With r²SCAN with spin-orbit coupling, we obtain for HgCa2AsP (Cmc21) a r²SCAN band gap including spin–orbit coupling of 0.82 eV.